Calculated properties

BaYF5 (C2/c) by r²SCAN -> cell volume V 418.9 Å³, number of atoms in the cell 28, volume per atom 14.96 Å³
ScAlO3 perovskite (Pnma) by HSE06 -> cell volume V 185.0 Å³, number of atoms in the cell 20
Si2GeO6 (C222) by PBE+U -> cell volume V 270.5 Å³, number of atoms in the cell 18, volume per atom 15.03 Å³
CuI (P4_2/m) by r²SCAN -> cell volume V (Z = 4) 243.4 Å³